r2SCAN run on hexagonal Zr₆CrBi₂ (P6̄2m, no. 189) finished: Bi 6p orbital occupancy per atom = 3.7, centroid of the occupied Bi 6p PDOS (EF = 0) = -3.49 eV
r2SCAN run on monoclinic Sc₆As₂P₃Se (C2/m, no. 12) finished: P 3p orbital occupancy per atom = 4.1, centroid of the occupied P 3p PDOS (EF = 0) = -3.19 eV, Se 4p orbital occupancy per atom = 4.8, centroid of the occupied Se 4p PDOS (EF = 0) = -4.53 eV
r2SCAN+rVV10 run on monoclinic PSF₃ (P2₁/c, no. 14) finished: P 3p orbital occupancy per atom = 1.3, barycentre of the filled part of the P 3p band referenced to the valence band edge Ev = -5.84 eV, S 3p orbital occupancy per atom = 4.4, barycentre of the filled part of the S 3p band referenced to the valence band edge Ev = -0.96 eV, F 2p orbital occupancy per atom = 5.4, barycentre of the filled part of the F 2p band referenced to the valence band edge Ev = -6.04 eV
r2SCAN+rVV10 run on Y8PTe4Se3 (R-3m) finished: Y 4d orbital occupancy per atom = 2.2, P 3p orbital occupancy per atom = 3.9, centroid of the occupied P 3p PDOS (EF = 0) = -3.72 eV, Te 5s orbital occupancy per atom = 1.6, centroid of the occupied Te 5s PDOS (EF = 0) = -12.61 eV, Te 5p orbital occupancy per atom = 4.6
r2SCAN run on monoclinic BaSr₃Mg (C2/m, no. 12) finished: Ba 5p orbital occupancy per atom = 6.0, centroid of the occupied Ba 5p PDOS (EF = 0) = -14.67 eV
r2SCAN run on rhombohedral Mn₂CrVSe₆ (R3, no. 146) finished: Mn 3d orbital occupancy per atom = 5.3, centroid of the occupied Mn 3d PDOS (EF = 0) = -3.59 eV, Cr 3d orbital occupancy per atom = 4.7, centroid of the occupied Cr 3d PDOS (EF = 0) = -2.43 eV, V 3d orbital occupancy per atom = 3.7, centroid of the occupied V 3d PDOS (EF = 0) = -1.66 eV
r2SCAN run on monoclinic CsKZnSn (P2₁/m, no. 11) finished: Cs 5p orbital occupancy per atom = 6.0, barycentre of the filled part of the Cs 5p band referenced to the valence band edge Ev = -10.42 eV, K 3p orbital occupancy per atom = 6.0, barycentre of the filled part of the K 3p band referenced to the valence band edge Ev = -15.51 eV, Zn 3d orbital occupancy per atom = 10, barycentre of the filled part of the Zn 3d band referenced to the valence band edge Ev = -7.37 eV
r2SCAN run on orthorhombic AgPdO₃ (Cmmm, no. 65) finished: Ag 4d orbital occupancy per atom = 9.4, centroid of the occupied Ag 4d PDOS (EF = 0) = -3.79 eV, Pd 4d orbital occupancy per atom = 7.9, centroid of the occupied Pd 4d PDOS (EF = 0) = -4.39 eV, O 2p orbital occupancy per atom = 4.8, centroid of the occupied O 2p PDOS (EF = 0) = -4.14 eV
r2SCAN run on monoclinic ZnGe(PO₄)₂ (C2/m, no. 12) finished: Zn 3d orbital occupancy per atom = 9.9, barycentre of the filled part of the Zn 3d band referenced to the valence band edge Ev = -4.40 eV, Ge 4s orbital occupancy per atom = 0.6, barycentre of the filled part of the Ge 4s band referenced to the valence band edge Ev = -9.96 eV, Ge 4p orbital occupancy per atom = 1.0, barycentre of the filled part of the Ge 4p band referenced to the valence band edge Ev = -6.96 eV
r2SCAN+rVV10 run on Zn4MnTe5 (I-4) finished: Zn 3d orbital occupancy per atom = 10, barycentre of the filled part of the Zn 3d band referenced to the valence band edge Ev = -6.86 eV, Mn 3d orbital occupancy per atom = 5.4, barycentre of the filled part of the Mn 3d band referenced to the valence band edge Ev = -3.05 eV, Te 5s orbital occupancy per atom = 1.9, barycentre of the filled part of the Te 5s band referenced to the valence band edge Ev = -11.09 eV
r2SCAN run on tetragonal CaB₄ (P4/mbm, no. 127) finished: B 2p orbital occupancy per atom = 2.6, centroid of the occupied B 2p PDOS (EF = 0) = -4.43 eV
r2SCAN run on hexagonal Zr₅CoSn₃ (P6₃/mcm, no. 193) finished: Zr 4d orbital occupancy per atom = 3.2, centroid of the occupied Zr 4d PDOS (EF = 0) = -1.75 eV, Co 3d orbital occupancy per atom = 7.7, centroid of the occupied Co 3d PDOS (EF = 0) = -2.58 eV, Sn 5s orbital occupancy per atom = 1.3, centroid of the occupied Sn 5s PDOS (EF = 0) = -7.80 eV
r2SCAN run on trigonal La₂AgAu₆ (P3̄m1, no. 164) finished: Au 5d orbital occupancy per atom = 9.7, centroid of the occupied Au 5d PDOS (EF = 0) = -4.50 eV
r2SCAN+rVV10 run on KBaAsS4 (P21/m) finished: As 4p orbital occupancy per atom = 2.8, S 3p orbital occupancy per atom = 4.8, barycentre of the filled part of the S 3p band referenced to the valence band edge Ev = -1.68 eV
r2SCAN+rVV10 run on LiTl2LaBr6 (P21/c) finished: Tl 6s orbital occupancy per atom = 2.0, barycentre of the filled part of the Tl 6s band referenced to the valence band edge Ev = -3.15 eV, Tl 6p orbital occupancy per atom = 0.8, La 5d orbital occupancy per atom = 1.6, La 4f orbital occupancy per atom = 0.2, barycentre of the filled part of the La 4f band referenced to the valence band edge Ev = -1.08 eV
r2SCAN run on Tl2Pb2Ge2O7 (P-3m1) finished: O 2p orbital occupancy per atom = 5.0, barycentre of the filled part of the O 2p band referenced to the valence band edge Ev = -2.29 eV
r2SCAN+U run on K2SrCu(NO2)6 (Fmmm) finished: K 3p orbital occupancy per atom = 6.0, barycentre of the filled part of the K 3p band referenced to the valence band edge Ev = -13.05 eV, Cu 3d orbital occupancy per atom = 9.4, barycentre of the filled part of the Cu 3d band referenced to the valence band edge Ev = -3.89 eV, N 2p orbital occupancy per atom = 2.5, barycentre of the filled part of the N 2p band referenced to the valence band edge Ev = -7.51 eV
r2SCAN run on tetragonal NaI₃O₈ (P4̄, no. 81) finished: I 5p orbital occupancy per atom = 2.2, barycentre of the filled part of the I 5p band referenced to the valence band edge Ev = -4.93 eV, O 2p orbital occupancy per atom = 4.9, barycentre of the filled part of the O 2p band referenced to the valence band edge Ev = -2.16 eV
r2SCAN run on TiWRh6 (P4/mmm) finished: Ti 3d orbital occupancy per atom = 2.7, centroid of the occupied Ti 3d PDOS (EF = 0) = -2.57 eV, W 5d orbital occupancy per atom = 4.7, centroid of the occupied W 5d PDOS (EF = 0) = -3.58 eV, Rh 4d orbital occupancy per atom = 8.2, centroid of the occupied Rh 4d PDOS (EF = 0) = -3.14 eV
r2SCAN run on monoclinic La₈PdGe₂ (C2/m, no. 12) finished: La 5d orbital occupancy per atom = 2.2, centroid of the occupied La 5d PDOS (EF = 0) = -1.32 eV, La 4f orbital occupancy per atom = 0.1, centroid of the occupied La 4f PDOS (EF = 0) = -1.08 eV, Pd 4d orbital occupancy per atom = 9.2, centroid of the occupied Pd 4d PDOS (EF = 0) = -3.55 eV
r2SCAN run on tetragonal PuFeC₂ (P4/nmm, no. 129) finished: C 2p orbital occupancy per atom = 3.1, centroid of the occupied C 2p PDOS (EF = 0) = -4.63 eV
r2SCAN+rVV10 run on monoclinic C₈H₄N₂S₂ (P2₁/c, no. 14) finished: C 2p orbital occupancy per atom = 2.7, barycentre of the filled part of the C 2p band referenced to the valence band edge Ev = -5.32 eV, H 1s orbital occupancy per atom = 0.7, barycentre of the filled part of the H 1s band referenced to the valence band edge Ev = -6.81 eV, N 2p orbital occupancy per atom = 3.6, barycentre of the filled part of the N 2p band referenced to the valence band edge Ev = -3.89 eV
r2SCAN+rVV10 run on monoclinic SnAs₄S₇ (P2₁/m, no. 11) finished: Sn 5s orbital occupancy per atom = 1.8, barycentre of the filled part of the Sn 5s band referenced to the valence band edge Ev = -5.78 eV, Sn 5p orbital occupancy per atom = 1.7, As 4s orbital occupancy per atom = 1.9, barycentre of the filled part of the As 4s band referenced to the valence band edge Ev = -10.99 eV, As 4p orbital occupancy per atom = 2.7
r2SCAN run on hexagonal La₄FeOS₆ (P6₃mc, no. 186) finished: La 5d orbital occupancy per atom = 1.5, barycentre of the filled part of the La 5d band referenced to the valence band edge Ev = -3.25 eV, La 4f orbital occupancy per atom = 0.2, barycentre of the filled part of the La 4f band referenced to the valence band edge Ev = -2.31 eV, Fe 3d orbital occupancy per atom = 6.3, barycentre of the filled part of the Fe 3d band referenced to the valence band edge Ev = -3.11 eV
r2SCAN run on tetragonal ScVSi (P4/nmm, no. 129) finished: Sc 3d orbital occupancy per atom = 1.9, centroid of the occupied Sc 3d PDOS (EF = 0) = -1.69 eV, V 3d orbital occupancy per atom = 4.0, centroid of the occupied V 3d PDOS (EF = 0) = -1.50 eV, Si 3p orbital occupancy per atom = 3.3, centroid of the occupied Si 3p PDOS (EF = 0) = -2.74 eV
r2SCAN+U run on BaMn3(BO3)4 (R32) finished: O 2p orbital occupancy per atom = 5.0, centroid of the occupied O 2p PDOS (EF = 0) = -4.46 eV
r2SCAN+rVV10 run on C24H20Cl2O2 (P-1) finished: Cl 3p orbital occupancy per atom = 5.0, barycentre of the filled part of the Cl 3p band referenced to the valence band edge Ev = -3.40 eV
r2SCAN run on Ni5RhPt6 (Immm) finished: Ni 3d orbital occupancy per atom = 8.7, centroid of the occupied Ni 3d PDOS (EF = 0) = -2.09 eV, Rh 4d orbital occupancy per atom = 8.2, centroid of the occupied Rh 4d PDOS (EF = 0) = -2.83 eV, Pt 5d orbital occupancy per atom = 9.0, centroid of the occupied Pt 5d PDOS (EF = 0) = -3.72 eV
r2SCAN+U run on triclinic BaSrCeCrO₆ (P1, no. 1) finished: Cr 3d orbital occupancy per atom = 3.9, barycentre of the filled part of the Cr 3d band referenced to the valence band edge Ev = -2.80 eV, O 2p orbital occupancy per atom = 4.9, barycentre of the filled part of the O 2p band referenced to the valence band edge Ev = -2.19 eV
r2SCAN+U+rVV10 run on tetragonal KAgMnI₄ (I4̄, no. 82) finished: K 3p orbital occupancy per atom = 6.0, barycentre of the filled part of the K 3p band referenced to the valence band edge Ev = -13.19 eV, Ag 4d orbital occupancy per atom = 9.9, barycentre of the filled part of the Ag 4d band referenced to the valence band edge Ev = -2.55 eV, Mn 3d orbital occupancy per atom = 5.3, barycentre of the filled part of the Mn 3d band referenced to the valence band edge Ev = -4.07 eV
r2SCAN run on Pt5Zn6 (Immm) finished: Pt 5d orbital occupancy per atom = 9.3, centroid of the occupied Pt 5d PDOS (EF = 0) = -3.60 eV, Zn 3d orbital occupancy per atom = 10, centroid of the occupied Zn 3d PDOS (EF = 0) = -7.50 eV
r2SCAN run on Sc2Rh5CuSi2 (P4/mbm) finished: Si 3p orbital occupancy per atom = 2.8, centroid of the occupied Si 3p PDOS (EF = 0) = -4.52 eV